formula, space group, functional, remark, result
orthorhombic W4V5S, Amm2, DFT (PBEsol), -, total magnetic moment per formula unit 0.00 μB
cubic perovskite potassium trifluoroberyllate, -, hybrid DFT (HSE06), -, magnetic moment 0.00 μB/formula unit
α-molybdenum trichloride, C2/m, HSE06@PBE, other calculations of this phase find no net moment, net moment 1.0 μB/formula unit
Ca2MnNbO6, P-1, r2SCAN+U, -, magnetic moment 0.00 μB per formula unit
cubic FeCo2Si, Fm-3m, DFT (r2SCAN), -, total magnetic moment per formula unit 5.98 μB
monoclinic Ti9ZnS16, Pc, DFT (r2SCAN), -, magnetic moment 0.00 μB/formula unit
Li6Cd2O2(O2)3, R3m, r2SCAN+rVV10, -, magnetic moment 0.00 μB/formula unit
monoclinic Hf3CaO6F2, P2/c, r2SCAN+rVV10, -, net moment per formula unit 0.00 μB
Pb2O3, P21/c, r2SCAN+rVV10, -, total spin moment 0.00 μB/formula unit
orthorhombic V6Sr5O18, Pmmm, DFT (r2SCAN), -, net magnetic moment 0.00 μB/formula unit
trigonal Ag2CaS2, P-3m1, DFT (r2SCAN), -, net magnetic moment 0.00 μB/formula unit
orthorhombic CrGeO4, Cmmm, revPBE, -, net magnetisation 2.00 μB per formula unit
Ge2TaSe4, P3m1, r2SCAN+rVV10, the magnetic order is undecided, total spin moment per formula unit 0.6 μB
cubic In5ZnS8, F-43m, DFT (PBEsol), -, magnetic moment per formula unit 0.00 μB
orthorhombic SrFeO4B, Pnma, r2SCAN+U, -, net magnetic moment 0.00 μB/formula unit
orthorhombic MoAc2O5, Pnma, DFT (r2SCAN), -, total magnetic moment 0.00 μB/formula unit